Computed values

With r2SCAN, we obtain for ZrGe2 (space group Fddd) (remark: metallic, and in good metals electrons carry most of the heat) an electronic thermal conductivity from the Wiedemann–Franz law at 300 K of 44 W m⁻¹ K⁻¹, a bulk/shear modulus ratio of 1.35, a speed of sound (longitudinal) of 5.71 km s⁻¹, a shear sound velocity of 3.49 km s⁻¹, a mean sound velocity v_m of 3.85 km s⁻¹, a Debye temperature (Θ_D) of 437 K and a minimum lattice thermal conductivity κ_min of 1.0 W m⁻¹ K⁻¹.
With r2SCAN, we obtain for Nb4Cr3Ru (space group Pmmm) an EFG V_zz (Ru) of 4.57 ×10²¹ V/m², an EFG asymmetry parameter η at the Ru site of 0.05, a magnitude of the Ru quadrupole coupling constant of 50.9 MHz and a frequency of the uppermost Ru NQR line of 15.3 MHz.
Calculations on the (11-26) surface plane of BaCa6O(PO4)4 (space group R-3m) (terminated by half a plane of O over Ca, O, half a plane of O and O, from the bulk band edges) with r2SCAN yield a CBM depth below vacuum of 1.22 eV.
Calculations on Cr4ZrN5 (space group R-3m) with r2SCAN yield an average volume per atom of 9.5 Å³ per atom.
Calculations on p-type carriers in CaAl2Ge2 (space group P-3m1) with HSE06+SOC yield a peak τ-scaled power factor σS²/τ at 300 K of 4.8 ×10¹⁰ W/(m K² s), a peak τ-scaled power factor σS²/τ at 600 K of 16 ×10¹⁰ W/(m K² s) and a peak τ-scaled power factor σS²/τ at 900 K of 29 ×10¹⁰ W/(m K² s).
Calculations on the BaZrO3 (100)/monoclinic Ga2O3 (100) interface with r2SCAN+rVV10 yield an ideal work of separation of 1.85 J/m², a shortest nearest-neighbor distance across the interface of 2.02 Å and a potential step due to the interface dipole of -1.43 eV.
With r2SCAN+U, we obtain for 12R-Ba4CeMn3O12 (at 600 K) a lattice thermal conductivity κ_L in the a direction of 1.6 W m⁻¹ K⁻¹, a lattice contribution to the b-axis thermal conductivity of 1.6 W m⁻¹ K⁻¹ and a κ_lat (c axis) of 1.7 W m⁻¹ K⁻¹.
Calculations on Sc2Hf2O5Se2 (space group I4/mmm) with MN15-L yield a m_e* of 0.66 m_e.